* CrK4O4 in P-1: r2SCAN+U first-neighbor distance r(Cr–O) 1.78 angstrom, first-neighbor distance r(K–O) 2.58 angstrom
* Ca2Pt4Ge3 in Cmce: r²SCAN first-neighbor distance r(Pt–Ge) 2.56 angstrom, first-neighbor distance r(Ca–Pt) 2.97 angstrom
* ZnPd3La2Ge4 in P-4m2: r²SCAN first-neighbor distance r(Pd–Ge) 2.50 angstrom, first-neighbor distance r(Zn–Ge) 2.58 angstrom, first-neighbor distance r(La–Ge) 3.30 angstrom
* C11H14Ag2I3NS2 in P-1: r2SCAN+rVV10 first-neighbor distance r(C–H) 1.08 angstrom, first-neighbor distance r(C–N) 1.34 angstrom, C–C nearest-neighbor distance 1.39 angstrom, first-neighbor distance r(C–S) 1.71 angstrom, first-neighbor distance r(Ag–I) 2.81 angstrom
* MnSbS3 in Pnma: r2SCAN+rVV10 first-neighbor distance r(Mn–S) 2.28 angstrom, first-neighbor distance r(Sb–S) 2.50 angstrom
* AgCuS2O8 in C2/m: r²SCAN first-neighbor distance r(S–O) 1.46 angstrom, first-neighbor distance r(Cu–O) 1.93 angstrom, first-neighbor distance r(Ag–O) 2.23 angstrom
* Sc8C3NS4 in R-3m: r²SCAN first-neighbor distance r(Sc–C) 2.32 angstrom, first-neighbor distance r(Sc–N) 2.33 angstrom, first-neighbor distance r(Sc–S) 2.61 angstrom
* Sn6AuNi3 in R-3m: r²SCAN first-neighbor distance r(Ni–Sn) 2.62 angstrom, first-neighbor distance r(Ni–Au) 2.65 angstrom
* Ta2Fe2LaSr3O12 in P1: r2SCAN+U first-neighbor distance r(Ta–O) 1.93 angstrom, first-neighbor distance r(Fe–O) 2.02 angstrom, first-neighbor distance r(La–O) 2.42 angstrom, first-neighbor distance r(Sr–O) 2.50 angstrom
* C9H19Br2N3O5Pt in P-1: r2SCAN+rVV10 first-neighbor distance r(Pt–Br) 2.46 angstrom
* C10H11F4N3O6 in C2: r2SCAN+rVV10 first-neighbor distance r(H–N) 1.03 angstrom, first-neighbor distance r(H–O) 1.03 angstrom, first-neighbor distance r(C–H) 1.08 angstrom, first-neighbor distance r(C–O) 1.22 angstrom, first-neighbor distance r(C–F) 1.35 angstrom, C–C nearest-neighbor distance 1.37 angstrom
* La3Ga2Al in P4/mmm: r²SCAN first-neighbor distance r(La–Ga) 3.27 angstrom, first-neighbor distance r(La–Al) 3.30 angstrom
* Ni2YB in P6222: r²SCAN first-neighbor distance r(Ni–B) 1.98 angstrom, first-neighbor distance r(Y–B) 2.81 angstrom
* Au12Cu6Ge in R-3: r²SCAN first-neighbor distance r(Cu–Au) 2.68 angstrom, first-neighbor distance r(Au–Ge) 2.88 angstrom
* Pd3Ca2As2 in C2/m: r²SCAN first-neighbor distance r(Pd–As) 2.54 angstrom, first-neighbor distance r(Ca–As) 2.96 angstrom
* NpRhNa2Se4 in P2/m: r²SCAN first-neighbor distance r(Rh–Se) 2.62 angstrom, first-neighbor distance r(Np–Se) 2.83 angstrom, first-neighbor distance r(Na–Se) 2.89 angstrom
* RuSnCa2O6 in P21/c: r²SCAN first-neighbor distance r(Ru–O) 1.97 angstrom, first-neighbor distance r(Sn–O) 2.05 angstrom, first-neighbor distance r(Ca–O) 2.30 angstrom
* CsEuS2O8 in P-3: r²SCAN first-neighbor distance r(S–O) 1.45 angstrom, first-neighbor distance r(Eu–O) 2.30 angstrom, first-neighbor distance r(Cs–O) 3.26 angstrom
* SnAg2SbTe4 in P2/m: r2SCAN+rVV10 first-neighbor distance r(Ag–Te) 2.96 angstrom, first-neighbor distance r(Sb–Te) 3.07 angstrom, first-neighbor distance r(Sn–Te) 3.07 angstrom
* TiCoKSe3 in P21/m: r²SCAN first-neighbor distance r(Co–Se) 2.36 angstrom, first-neighbor distance r(Ti–Se) 2.53 angstrom, first-neighbor distance r(K–Se) 3.24 angstrom
* PaLiKS3 in Cmcm: r²SCAN first-neighbor distance r(Li–S) 2.38 angstrom, first-neighbor distance r(Pa–S) 2.75 angstrom, first-neighbor distance r(K–S) 3.25 angstrom
* Mg3Se2S in Cc: r2SCAN+rVV10 first-neighbor distance r(Mg–S) 2.45 angstrom, first-neighbor distance r(Mg–Se) 2.56 angstrom
* FeCa2O4 in I41/acd: r2SCAN+U first-neighbor distance r(Fe–O) 1.88 angstrom, first-neighbor distance r(Ca–O) 2.27 angstrom
* PuPa5N6 in C2/m: r²SCAN first-neighbor distance r(Pa–N) 2.43 angstrom, first-neighbor distance r(Pu–N) 2.52 angstrom
* TiV3Se8 in R-3m: r2SCAN+rVV10 first-neighbor distance r(V–Se) 2.50 angstrom, first-neighbor distance r(Ti–Se) 2.53 angstrom
* NpTlRb2Br6 in P21/c: r2SCAN+U first-neighbor distance r(Np–Br) 2.90 angstrom, first-neighbor distance r(Tl–Br) 3.27 angstrom, first-neighbor distance r(Rb–Br) 3.44 angstrom
* Zn3CuRb4F12 in I4/mmm: r2SCAN+U first-neighbor distance r(Cu–F) 1.92 angstrom, first-neighbor distance r(Zn–F) 2.01 angstrom, first-neighbor distance r(Rb–F) 2.90 angstrom
* Pd2Ti3 in P4/mmm: r²SCAN first-neighbor distance r(Ti–Pd) 2.77 angstrom, Ti–Ti nearest-neighbor distance 2.87 angstrom
* W4ZrY in F-43m: r²SCAN W–W nearest-neighbor distance 2.73 angstrom, first-neighbor distance r(Y–W) 3.20 angstrom, first-neighbor distance r(Zr–W) 3.20 angstrom
* RbNaCeF6 in P-31c: r²SCAN first-neighbor distance r(Ce–F) 2.17 angstrom, first-neighbor distance r(Na–F) 2.30 angstrom, first-neighbor distance r(Rb–F) 2.84 angstrom
* C7H4N3OTl in P21/c: r2SCAN+rVV10 first-neighbor distance r(C–H) 1.08 angstrom, first-neighbor distance r(C–N) 1.16 angstrom, first-neighbor distance r(O–N) 1.30 angstrom, C–C nearest-neighbor distance 1.38 angstrom, first-neighbor distance r(Tl–O) 2.58 angstrom
* CdZn2B2O6 in P1: r²SCAN first-neighbor distance r(B–O) 1.36 angstrom, first-neighbor distance r(Zn–O) 1.92 angstrom, first-neighbor distance r(Cd–O) 2.16 angstrom